Computed values

| compound | space group | theory | CIE L* | CIELAB a* | b* | C* (CIELAB color) |
|---|---|---|---|---|---|---|
| AgGaTe2 | R3m | r²SCAN+rVV10 | 58 | 0.00 | -7 | 7 |